DFT results

Task: estimate the r2SCAN meta-GGA result for tetragonal TiSnGe2Te2 (P4mm, no. 99) (remark: without LO-TO splitting).
Answer: ω_max(Γ) 214 1/cm